Computed values

r2SCAN predicts that a-Fe0.74Al0.13B0.13 (remark: a learned potential made the glass) has a harmonic heat capacity (500 K) of 0.512 J/(g K) and a harmonic heat capacity (600 K) of 0.520 J/(g K).
r2SCAN predicts that NbAs (space group I41md) has a field gradient Vzz (Nb) of -1.64 ×10²¹ V/m², a field gradient's asymmetry (Nb) of 0.94, a quadrupole coupling size (Nb) of 12.7 MHz, a highest NQR line (Nb) of 1.96 MHz, a field gradient Vzz (As) of 2.67 ×10²¹ V/m² and a field gradient's asymmetry (As) of 0.35.
r²SCAN+rVV10 gives Ac4IrBr5 (space group Immm) a unscreened plasma energy of free electrons of 2.00 eV, a least unscreened plasma energy over polarisations of 0.64 eV, a lowest plasmon of 11.08 eV, a sunlight absorbed by an opaque piece of 73 %, a daylight through a 10 nm film of 70 % and a width of hyperbolic range of 0.36 eV.
r2SCAN predicts that Pt2ZrIn (space group Fm-3m) has a reflectance (450 nm) of 35 %, a reflectance (550 nm) of 36 %, a reflectance (633 nm) of 37 % and a reflectance (650 nm) of 39 %.
r2SCAN predicts that Be3B8O6N6 (space group Pmm2) has a theoretical least direct gap of 5.07 eV.
PBEsol predicts that Mg2CdZnO4 (space group R3m) (+2% uniaxial deformation along [0001]) has a mean transverse strain of -0.506 %.
r²SCAN+U+rVV10 gives Rb3TlMn2Br9 (space group P-3m1) a band centre from the Fermi level (filled shells, Mn 3d) of -3.72 eV, an electrons per atom (filled shells, Br 4p) of 5.6 and a band centre from the Fermi level (filled shells, Br 4p) of -2.19 eV.
r2SCAN predicts that Ag2MgGeS4 (space group I-4) (remark: signs depend on the cell's orientation) has an ions' part of the Pockels coefficient (r41) of -1.26 pm/V, an ions' part of the Pockels coefficient (r63) of -1.21 pm/V, an ions' part of the Pockels coefficient (r51) of 0.06 pm/V and an ions' part of the Pockels coefficient (r13) of -0.07 pm/V.
PBEsol predicts that B2NP (space group Pmn2_1) (at 3 GPa) has a lowest optical phonon at the zone centre (negative if imaginary) of 201.4 cm⁻¹, a mean lattice thermal conductivity at 300 K of 99.30 W/(m K) and a mean lattice thermal conductivity at 300 K with a single isotope of each element of 106.3 W/(m K).
r²SCAN and HSE06 gives pyrochlore Sm2Tc2O7 a highest polar longitudinal frequency of 702 cm-1.
r²SCAN+U gives Sr4V4O11 (space group Pm) an energy above hull of 31 meV/atom and a density of 5.13 g/cm³.
HSE06 + SOC gives p-type conduction in BaSc2Si3O10 (space group P2_1/m) (remark: The holes are so heavy that they may hop rather than move in bands, which the calculation assumes) a Seebeck coefficient at 900 K (doping 1e+18 per cm³) of 816 μV/K, a Seebeck coefficient at 900 K (doping 1e+19 per cm³) of 617 μV/K, a Seebeck coefficient at 900 K (doping 1e+20 per cm³) of 419 μV/K and a Seebeck coefficient at 900 K (doping 1e+21 per cm³) of 222 μV/K.
HSE06 gives GdBiBr6 (space group C2) a theoretical band gap of 4.4 eV.
HSE06 gives a C12H12HoNaO12(021) slab (space group C222_1) (HO (out of CHO2) termination above O, a half-occupied layer of O, CO (out of CHO2) and C2H2, from the bulk band edges) (remark: 4f levels left out) a surface ionization energy of 7.5 eV.
r2SCAN gives YSc5As6 (space group C2/m) an electrons per atom (filled shells, Y 4d) of 2.1, an electrons per atom (filled shells, Sc 3d) of 1.7, an electrons per atom (filled shells, As 4s) of 1.6, a band centre from the Fermi level (filled shells, As 4s) of -10.63 eV, an electrons per atom (filled shells, As 4p) of 4.1 and a band centre from the Fermi level (filled shells, As 4p) of -2.56 eV.
r2SCAN gives SrCuIrO6 (space group C2) a sizes of spin moments (with spin-orbit coupling, Ir) of 0.52 μB.
r²SCAN+U predicts that Cs2CeGe2O6 (space group R-3m) has an energy above hull of 17 meV/atom and a density of 5.37 g/cm³.
r2SCAN gives Pd7AgSe2 (space group I4/mmm) an interband ε2 (0.5 eV) of 100, an interband ε2 (0.75 eV) of 58, an interband ε2 (1 eV) of 30, an interband ε2 (1.25 eV) of 27, an interband ε2 (1.5 eV) of 24 and an interband ε2 (2 eV) of 21.
HSE06 gives filled skutterudite SrRu4P12 a theoretical band gap of 0.0 eV.
r2SCAN predicts that ScZn11Al (space group C2/m) (remark: metallic, and in good metals electrons carry most of the heat) has a bulk over shear modulus of 1.62, a longitudinal sound speed of 5.07 km/s, a transverse sound speed of 2.95 km/s, a mean sound speed of 3.27 km/s, a Debye temperature of 396 K and a minimum lattice thermal conductivity of 1.0 W/(m K).
r²SCAN+U predicts that CsNi2F6 (space group Fd-3m) has a states at the Fermi level of 0.16 per eV per atom.
r²SCAN with HSE06 band edges predicts that an iron dopant on a copper site in Cu3GaAl2Se6 (space group C2) (on the 2a site, fractional coordinates 0, 0, 0) has an emission width at 300 K (hole capture at charge 0) of 0.22 eV.
r²SCAN+rVV10 predicts that Na2Mo6Se3S3 (space group P31m) has a density of 5.48 g/cm³, an energy above competing phases of 32 meV/atom, a cohesive energy of 4.74 eV/atom and a states at Fermi level of 0.01 per eV per atom.
PBE0 predicts that a magnesium dopant on a boron site paired with a beryllium dopant on a boron site in h-BN (remark: the host may rearrange around Be_B–Mg_B(+1)) has a binding energy (positive if they attract) (Be_B(0) + Mg_B(+1) → Be_B–Mg_B(+1)) of 1.04 eV.
r2SCAN predicts that C15 PrFe2 has an interband ε2 (0.5 eV) of 60, an interband ε2 (0.75 eV) of 50, an interband ε2 (1 eV) of 52, an interband ε2 (1.25 eV) of 42, an interband ε2 (1.5 eV) of 32 and an interband ε2 (2 eV) of 27.
r²SCAN+U predicts that Fe-1212 (Sr2YCu2FeO7) (space group Ima2) has an electron density of states mass of 2.4 m_e, an effective density of conduction states at 300 K of 9.1e+19 per cm³, a distance to the next conduction band of its spin of 0.00 eV, a hole mass of 0.60 m_e, a hole density of states mass of 2.4 m_e and an effective density of valence states at 300 K of 9.1e+19 per cm³.
r2SCAN predicts that Ag2Ga6Al (space group P-6m2) has a width of hyperbolic range of 0.00 eV and a mean interband ε2 from 800 to 2500 nm of 96.
HSE06 gives M-type GdTaO4 (space group C2/c) a theoretical least direct gap of 5.90 eV and a theoretical band gap with spin-orbit coupling of 5.72 eV.
r²SCAN + SOC gives p-type conduction in La2SiO5 (space group C2/c) (remark: The holes are so heavy that they may hop rather than move in bands, which the calculation assumes) a Seebeck coefficient at 900 K (doping 1e+18 per cm³) of 832 μV/K, a Seebeck coefficient at 900 K (doping 1e+19 per cm³) of 634 μV/K, a Seebeck coefficient at 900 K (doping 1e+20 per cm³) of 435 μV/K and a Seebeck coefficient at 900 K (doping 1e+21 per cm³) of 239 μV/K.
HSE06 predicts that Si on O's site in amorphous LaAlO3 (mean over sites) (remark: this method failed its lab check; a learned potential made the glass) has an effective correlation energy U (charge +1) of -0.56 eV, an effective correlation energy U (charge 0) of 0.87 eV and an effective correlation energy U (charge -1) of -0.65 eV.
r2SCAN predicts that Nb5Sn3C (space group P6_3/mcm) (with the lattice vectors of Nb5Al3C) has a density of states within about 0.4 eV of the Fermi level of 0.536 states/eV per atom.
r²SCAN with HSE06's shift predicts that amorphous Si50Te50 (remark: a learned potential made the glass) has a refractive index at 1550 nm of 3.179.